compound & symmetry & method & rms displacement along one axis at 298 K (Ba) [Å] & rms displacement along one axis at 298 K (Ir) [Å] & rms displacement along one axis at 298 K (In) [Å] \\
\hline
BaIrIn2 & Cmcm & r²SCAN & 0.109 & 0.096 & 0.101 \\